compound & space group & theory & wavelength of the reflectance dip [nm] & reflectivity at the dip wavelength [%] \\
\hline
NiCuZnAl & P4mm & r²SCAN & 530 & 38 \\
BaMgSb2 & P4/nmm & r2SCAN+rVV10 & 650 & 19 \\
Y4CTe3 & Cmmm & r2SCAN+rVV10 & 440 & 26 \\
Sc6MoSb2 & P-62m & r²SCAN & 450 & 43 \\
SrMg6Ga2 & P4/mmm & r²SCAN & 680 & 70 \\
LaTaIr2Al & I-4m2 & r²SCAN & 570 & 43 \\
LaZrCo & P4/nmm & r²SCAN & 530 & 51 \\
Sr2PdZn2 & C2/m & r²SCAN & 600 & 58 \\
Nb4InGeC2 & P-6m2 & r²SCAN & 630 & 47 \\
SrRh3Si7 & R-3c & r²SCAN & 580 & 44 \\
TaRu & P4/mmm & r²SCAN & 600 & 49 \\
Sr5Au2N2 & C2/m & r2SCAN+rVV10 & 410 & 24 \\
Ag2Al3 & R-3m & r²SCAN & 440 & 72 \\
Sc5Ni4Cu & P4/mmm & r²SCAN & 560 & 31 \\
CaHfAs2 & R-3m & r²SCAN & 420 & 28 \\
LaFeBN & P4/nmm & r²SCAN & 670 & 40 \\